Computed values

Q: What does DFT (r2SCAN) give for AgCo2Se4 [Fd-3m]?
A: The unscreened plasma energy of free electrons is 2.65 eV, the lowest plasmon is 4.94 eV, the width of clear window above plasmon is 0.00 eV, the sunlight absorbed by an opaque piece is 55 %, the daylight through a 10 nm film is 30 % and the mean interband ε2 from 800 to 2500 nm is 18.

Q: What does r²SCAN+rVV10 give for Y2SeBr2 [R-3m]?
A: The unscreened plasma energy of free electrons is 3.08 eV, the least unscreened plasma energy over polarisations is 0.23 eV, the lowest plasmon is 2.94 eV, the width of clear window above plasmon is 1.32 eV and the sunlight absorbed by an opaque piece is 47 %.